Crystal & Symmetry & Functional & Result \\
\hline
monoclinic Nb2Zr2B3 (niobium zirconium boride) & C2/m, monoclinic & PBEsol & unit cell volume (Z = 2) 203.8 Å³; volume per atom 14.56 Å³ \\
Sc2ZrGaC & P4/mmm & MACE-MPA-0 (machine-learned potential) & conventional cell volume 89.52 Å³; number of atoms in the cell 5 \\
cubic Sr2HfSnO6 (strontium hafnium tin oxide) & Fm-3m, cubic & r²SCAN & unit cell volume (40 atoms) 546.3 Å³; volume per atom 13.66 Å³ \\
2H-gallium antimonide & - & PBE & unit cell volume 119.4 Å³; number of atoms in the cell 4; volume per atom 29.85 Å³ \\
orthorhombic VZr2CN2 & Imm2, orthorhombic & PBEsol & unit cell volume (12 atoms) 132.6 Å³; volume per atom 11.05 Å³ \\
cubic Sr-La-Zn-In compound SrLaZnIn & F-43m, cubic & r²SCAN & unit cell volume 484.5 Å³; number of formula units Z 4; volume per atom 30.28 Å³ \\
tetragonal SrTi2ZrO6 (strontium titanium zirconium oxide) & P4/mmm, tetragonal & PBEsol & unit cell volume (Z = 1) 114.0 Å³ \\
orthorhombic CaFe2Si2 (calcium iron silicide) & Fmmm, orthorhombic & LDA & conventional cell volume 290.0 Å³; number of formula units Z 4; volume per atom 14.50 Å³ \\
hexagonal Ti4C2SSe & P-6m2, hexagonal & HSE06 & unit-cell volume 101.4 Å³; number of formula units Z 1; volume per atom 12.67 Å³ \\
rock-salt LaSe & Fm-3m & PET-OMAD-S (machine-learned potential) & unit cell volume 218.2 Å³; number of atoms in the cell 8 \\
orthorhombic Ho-Mn-Al compound HoMnAl & Imma, orthorhombic & r²SCAN & volume of the conventional unit cell (Z = 4) 236.2 Å³ \\
tetragonal CrRu3Si2 (chromium ruthenium silicide) & P4/mmm, tetragonal & r²SCAN & volume of the conventional unit cell (Z = 1) 76.14 Å³ \\
trigonal Li3LaAs2 (lithium lanthanum arsenide) & P-3m1, trigonal & optB88-vdW & unit cell volume (Z = 1) 116.7 Å³ \\
cubic Li-Ti-Pt-Ga compound LiTiPtGa & F-43m, cubic & HSE06 & volume of the unit cell 225.0 Å³; number of atoms in the cell 16 \\
tetragonal silver thiogallate & - & HSE06+D3 & volume of the unit cell (16 atoms) 333.8 Å³ \\
monoclinic In7GaAl2P8Sb2 & Pm, monoclinic & r²SCAN & unit cell volume 514.9 Å³; number of formula units Z 1; volume per atom 25.75 Å³ \\